Na4CeY3S8 [R-3m] / r2SCAN meta-GGA / nearest neighbours (Y–S) 2.76 Å / nearest neighbours (Ce–S) 2.83 Å / nearest neighbours (Na–S) 2.88 Å